Computed values

Within HSE12s, tetragonal ordered Cs0.5Na0.5Br (space group P4/nmm, no. 129) (keeping the CsAgBr2 lattice) is found to have an effective mass of electrons of 0.36 m0. rhombohedral Na4Sc3NpS8 (space group R-3m, no. 166) was studied in r²SCAN, where its effective mass of electrons equals 0.77 m0. rhombohedral ordered In0.2Ga0.2Al0.6P (space group R3m, no. 160) was studied in r²SCAN+D3(BJ), where its effective mass of electrons equals 0.36 m0. Within r²SCAN, cubic LaReCdH6 (space group F-43m, no. 216) is found to have an effective mass of electrons of 0.88 m0. Within r²SCAN, orthorhombic K2PtO2 (space group Immm, no. 71) is found to have an effective mass of electrons of 3.40 m0. triclinic Sr(PF6)F (space group P-1, no. 2) was studied in r²SCAN, where its effective mass of electrons equals 0.62 m0. rhombohedral AgAlSiO4 (space group R3c, no. 161) was studied in r²SCAN, where its effective mass of electrons equals 0.63 m0. Within HSE06, rhombohedral NaLaTl2I6 (space group R3, no. 146) is found to have an effective mass of electrons of 1.57 m0. Within r²SCAN, monoclinic ordered In0.125Ga0.125Al0.75P (space group Cm, no. 8) (remark: doubtful) is found to have an effective mass of electrons of 0.42 m0. Na3BiPu2Te6 (space group C2/m) was studied in r²SCAN+rVV10, where its effective mass of electrons equals 25.00 m0. RbLuZnTe2S (space group Cmcm) was studied in r²SCAN+rVV10, where its effective mass of electrons equals 0.46 m0. Within r²SCAN, monoclinic Rb3Ca2NpO6 (space group C2/m, no. 12) is found to have an effective mass of electrons of 12.00 m0. triclinic HgV2O2F8 (space group P-1, no. 2) was studied in r²SCAN+rVV10, where its effective mass of electrons equals 5.00 m0. trigonal HgGaSeCl (space group P3m1, no. 156) was studied in r²SCAN+rVV10, where its effective mass of electrons equals 0.21 m0. Within rVV10, XeC2O4F2 (space group C2/m) (at 1.5 GPa) is found to have an effective mass of electrons of 2.05 m0. Within r²SCAN, Ba2RuO5 (space group I4mm) is found to have an effective mass of electrons of 5.10 m0.